Simulation summary

DFT (r2SCAN) predicts that Y3Pt12Sn in #123 has an interband ε2 (3 eV) of 17 and an interband ε2 (5 eV) of 9.8.
DFT (PBEsol) gives Cd2MgS3 in P63mc a volume of 24.0 Å³/atom.
DFT (r2SCAN) predicts that SrAg2SiS4(010) in #23 has a surface energy of 0.32 J/m2.
r²SCAN+rVV10 gives C10H12N4OS in #2 a distance to the next valence band of 0.16 eV.
hybrid DFT (HSE06) predicts that InTaN2 in #122 has a computed band gap of 1.53 eV.
r²SCAN + SOC gives CaCuBi in #194 (remark: The undoped crystal's own electrons and holes change the coefficient by 10 μV/K or more up to 10²⁰ per cm³ at 300 K, up to 10²⁰ at 600 K and up to 10²⁰ at 900 K, and the second set's often at heavier doping and lower temperature too. Those values, of which some even have their sign reversed, hang on the overlap, and on giving electrons and holes the same relaxation time. r2SCAN can close a real gap) a undoped Seebeck coefficient (a, 300 K) of -41 μV/K, a undoped Seebeck coefficient (a, 600 K) of -53 μV/K, a undoped Seebeck coefficient (a, 900 K) of -49 μV/K, a undoped Seebeck coefficient (c, 300 K) of -19 μV/K, a undoped Seebeck coefficient (c, 600 K) of -31 μV/K and a undoped Seebeck coefficient (c, 900 K) of -58 μV/K.
r²SCAN+rVV10 gives Pmn21 Cu2ZnSiS4(010) on P63/mmc MoTe2(0001) a work of separation of 0.354 J/m², a shortest distance across of 2.83 Å and an interface dipole of 0.516 eV.
vdW-DF3-opt1 predicts that strontium pyrotantalate(110) in #12 (5.6-Å-thick slab) has a surface electron affinity of 2.79 eV.
EAM (force field) predicts that Pt2PdAu3 in #164 has an elastic constant C44 of 28.34 GPa, a highest zone-centre vibration of the computed cell of 163.5 cm⁻¹, an energy of mixing from PtPd2 and PtAu2 in the P-3m1 structure of -9.199 meV/atom, a Poisson's ratio (Hill average) of 0.410, a longitudinal speed of sound in a polycrystal of 3.542 km/s and a transverse speed of sound in a polycrystal of 1.384 km/s.
DFT (r2SCAN) predicts that an isolated Cu impurity in AgAu2 in #71 (remark: it replaces Ag) has a heat of solution at saturation of 0.22 eV and a change of volume of -4.9 Å³ per solute atom.
r²SCAN+rVV10 predicts that the (111) surface of SbBr4 in P-43m has a surface energy of 0.08 J/m2.
r²SCAN+rVV10 predicts that CaMnCl4 in P2/m (remark: doubtful) has an electron effective mass of 1.77 m_e.
DFT (r2SCAN) gives HfRuSi in P-62m an absorption of a small sphere in water (400 to 700 nm) of 10 μm²/μm³ and an absorption of a small sphere in water (700 to 1350 nm) of 5.1 μm²/μm³.
hybrid DFT (HSE06) gives C_La in A-type lanthanum sesquioxide (remark: C_La(-5) may not be converged; C_La can rearrange into a lower defect; the host may rearrange around C_La(-5); the host may rearrange around C_La(-4)) a transition level above valence band (-4/-5) of 4.39 eV and a transition level below conduction band (-4/-5) of 0.91 eV.
DFT (r2SCAN) gives CaRu2Ge2 in #139 (remark: without LO-TO splitting) a highest zone-center phonon of 284 cm-1.
DFT (r2SCAN) gives Au8Zn2Si in Cm a mean Bader charge (Au) of -0.30 e, a mean Bader charge (Zn) of 0.68 e and a mean Bader charge (Si) of 1.00 e.
DFT (r2SCAN) gives chalcopyrite ZnSnP2 in I-42d an electronic permittivity of 10.6, an ionic permittivity of 2.25, a refractive index of 3.25, a birefringence of 0.004, a reflectance below the gap of 0.280 and an electronic polarisability of 16.4 Å³ per formula unit. When it is measured, the electronic permittivity is 8.08 (chalcopyrite, 300 K).
DFT (r2SCAN) predicts that BaLa2MgRu in P4/mmm has a shear modulus of 19.1 GPa, a Young's modulus of 49.1 GPa, a Poisson ratio of 0.28, a density of 5.31 g/cm³, a hydrostatic bulk modulus of 36.6 GPa and a universal anisotropy index of 0.64.
r²SCAN+rVV10 gives thallium(I) tetrachloroaluminate in #62 a computed band gap of 5.17 eV.
DFT (r2SCAN) gives PbSbO(PO4) in #2 an energy above hull of 1 meV/atom, a cohesive energy of 4.79 eV/atom, a density of 6.11 g/cm³ and a formation energy with spin-orbit coupling of -1.869 eV/atom.
DFT (r2SCAN) gives paramelaconite (Cu4O3) a mean Bader basin volume (Cu) of 12.6 Å³ and a mean Bader basin volume (O) of 10.8 Å³.
r²SCAN+rVV10 gives Cs6Au2OCl2 in C2/m a computed least direct gap of 1.82 eV and a computed band gap with spin-orbit coupling of 1.75 eV.
DFT (r2SCAN) gives Zr2Se3 in #12 an elongation of the equilibrium shape of 1.1, a flatness of the equilibrium shape of 1.06, a share of the equilibrium shape on its main form of face of 34 %, a mean surface energy of the equilibrium shape of 0.54 J/m², a formation energy of a 5 nm particle of -1.472 eV per atom and a sphericity of the equilibrium shape of 0.88.
DFT (r2SCAN) gives NH4B3O5 in #15 a vibrational free energy (50 K) of 188 meV/atom, a vibrational free energy (100 K) of 188 meV/atom, a vibrational free energy (200 K) of 184 meV/atom, a vibrational free energy (298 K) of 177 meV/atom, a vibrational free energy (600 K) of 134 meV/atom and a vibrational free energy (1000 K) of 38 meV/atom.